First-principles data

[PBEsol] zinc-blende tin carbide (F-43m): hole effective mass (harmonic mean over directions) = 0.174 m0, polycrystalline shear modulus in the Voigt-Reuss-Hill approximation = 87.80 GPa, isotropic Young's modulus in the Voigt–Reuss–Hill (VRH) scheme = 216.2 GPa, stiffness matrix element C11 = 209.2 GPa, stiffness matrix element C12 = 96.73 GPa
[PBEsol] B2 CoAl (Pm-3m), +1.5% biaxial strain in the (111) plane: average volume per atom = 11.5 A^3/atom
[r2SCAN] Ca2PbH2 (calcium lead hydride) (I4/mmm): magnetization M = 0.00 μB/atom
[r2SCAN+rVV10] BaBiS2Te (P21/c): formation energy per atom = -1.16 eV per atom